Simulation summary

## CaZnSn (P63mc)
r²SCAN results
quadrupole coupling size (Zn): 9.01 MHz
highest NQR line (Zn): 2.70 MHz
field gradient Vzz (Sn): 3.75 ×10²¹ V/m²
field gradient's asymmetry (Sn): 0.00

## ScMo6S8 (R-3)
r²SCAN results
quadrupole coupling size (Mo): 2.15 MHz
highest NQR line (Mo): 0.627 MHz

## C10H12BrNO2 (P21)
r2SCAN+rVV10 results
quadrupole coupling size (Br): 555 MHz
highest NQR line (Br): 278 MHz

## C9H10ClNO3 (Cc)
r2SCAN+rVV10 results
quadrupole coupling size (Cl): 70.4 MHz
highest NQR line (Cl): 35.2 MHz